First-principles data

| formula | symmetry | functional | remark | result |
|---|---|---|---|---|
| FeSi-type OsSi | - | r²SCAN with spin–orbit coupling | The undoped crystal's own electrons and holes change the coefficient by 10 μV/K or more up to 10¹⁸ per cm³ at 300 K, up to 10²⁰ at 600 K and up to 10²⁰ at 900 K, and the second set's often at heavier doping and lower temperature too. Those values hang on the gap, and on giving electrons and holes the same relaxation time. HSE06 gives these bands a gap of 0.77 eV | undoped Seebeck coefficient at room temperature in the density-of-states scattering model 353 μV/K; undoped Seebeck coefficient at 600 K in the density-of-states scattering model 216 μV/K; undoped Seebeck coefficient at 900 K in the density-of-states scattering model 160 μV/K |
| AgPS | Pnma | r²SCAN with spin–orbit coupling | The undoped crystal's own electrons and holes change the coefficient by 10 μV/K or more up to 10¹⁹ per cm³ at 600 K and up to 10²⁰ at 900 K, and the second set's often at heavier doping and lower temperature too. Those values, of which some even have their sign reversed, hang on the gap, and on giving electrons and holes the same relaxation time. r2SCAN usually makes a gap too narrow. HSE06 gives these bands a gap of 0.89 eV | undoped Seebeck coefficient at room temperature in the density-of-states scattering model 493 μV/K; undoped Seebeck coefficient at 600 K in the density-of-states scattering model 215 μV/K; undoped Seebeck coefficient at 900 K in the density-of-states scattering model 100 μV/K |
| Bi$_2$Cu$_2$O$_2$TeS | P4mm | r²SCAN with spin–orbit coupling | The undoped crystal's own electrons and holes change the coefficient by 10 μV/K or more up to 10²⁰ per cm³ at 300 K, up to 10²⁰ at 600 K and up to 10²¹ at 900 K, and the second set's often at heavier doping and lower temperature too. Those values hang on the gap, and on giving electrons and holes the same relaxation time. r2SCAN usually makes a gap too narrow. HSE06 gives these bands a gap of 0.27 eV | undoped Seebeck coefficient at room temperature in the density-of-states scattering model -116 μV/K; undoped Seebeck coefficient at 600 K in the density-of-states scattering model -107 μV/K; undoped Seebeck coefficient at 900 K in the density-of-states scattering model -86 μV/K |
| CuPt-ordered InGaAs2 | R3m | r²SCAN with spin–orbit coupling | The undoped crystal's own electrons and holes change the coefficient by 10 μV/K or more up to 10¹⁸ per cm³ at 300 K, up to 10¹⁹ at 600 K and up to 10¹⁹ at 900 K, and the second set's often at heavier doping and lower temperature too. Those values, of which some even have their sign reversed, hang on the gap, and on giving electrons and holes the same relaxation time. r2SCAN usually makes a gap too narrow. HSE06 gives these bands a gap of 0.38 eV | undoped Seebeck coefficient at room temperature in the density-of-states scattering model -152 μV/K; undoped Seebeck coefficient at 600 K in the density-of-states scattering model -81 μV/K; undoped Seebeck coefficient at 900 K in the density-of-states scattering model -61 μV/K |
| SrGe$_2$ | P$\bar{3}$m1 | r²SCAN with spin–orbit coupling | The undoped crystal's own electrons and holes change the coefficient by 10 μV/K or more up to 10²⁰ per cm³ at 300 K, up to 10²⁰ at 600 K and up to 10²⁰ at 900 K, and the second set's often at heavier doping and lower temperature too. Those values, of which some even have their sign reversed, hang on the overlap, and on giving electrons and holes the same relaxation time. r2SCAN can close a real gap. HSE06 gives these bands no gap | undoped Seebeck coefficient at room temperature in the density-of-states scattering model 17 μV/K; undoped Seebeck coefficient at 600 K in the density-of-states scattering model 35 μV/K; undoped Seebeck coefficient at 900 K in the density-of-states scattering model 35 μV/K |
| NbFeSb | F$\bar{4}$3m | r²SCAN with spin–orbit coupling | The undoped crystal's own electrons and holes change the coefficient by 10 μV/K or more up to 10¹⁸ per cm³ at 600 K and up to 10¹⁹ at 900 K, and the second set's often at heavier doping and lower temperature too. Those values, of which some even have their sign reversed, hang on the gap, and on giving electrons and holes the same relaxation time. HSE06 gives these bands a gap of 1.25 eV | undoped Seebeck coefficient at 600 K in the density-of-states scattering model -621 μV/K; undoped Seebeck coefficient at 900 K in the density-of-states scattering model -419 μV/K |
| Mo$_3$Te$_2$S$_4$ | P3m1 | r²SCAN with spin–orbit coupling | The undoped crystal's own electrons and holes change the coefficient by 10 μV/K or more up to 10²⁰ per cm³ at 300 K, up to 10²¹ at 600 K and up to 10²¹ at 900 K, and the second set's often at heavier doping and lower temperature too. Those values, of which some even have their sign reversed, hang on the overlap, and on giving electrons and holes the same relaxation time. r2SCAN can close a real gap. HSE06 gives these bands no gap | undoped Seebeck coefficient at room temperature in the density-of-states scattering model -14 μV/K; undoped Seebeck coefficient at 600 K in the density-of-states scattering model -21 μV/K; undoped Seebeck coefficient at 900 K in the density-of-states scattering model -28 μV/K |
| InGa$_7$Sb$_8$ | F$\bar{4}$3m | r²SCAN with spin–orbit coupling | The undoped crystal's own electrons and holes change the coefficient by 10 μV/K or more up to 10¹⁸ per cm³ at 300 K, up to 10¹⁹ at 600 K and up to 10¹⁹ at 900 K, and the second set's often at heavier doping and lower temperature too. Those values, of which some even have their sign reversed, hang on the gap, and on giving electrons and holes the same relaxation time. r2SCAN usually makes a gap too narrow. HSE06 gives these bands a gap of 0.42 eV | undoped Seebeck coefficient at room temperature in the density-of-states scattering model -68 μV/K; undoped Seebeck coefficient at 600 K in the density-of-states scattering model -30 μV/K; undoped Seebeck coefficient at 900 K in the density-of-states scattering model -26 μV/K |